Task: estimate the r2SCAN+rVV10 result for NiIn₂Se₄ [P3̄m1, trigonal].
Answer: E_exfol 16.4 meV Å⁻² and exfoliation energy excluding the vdW contribution 3.11 meV Å⁻²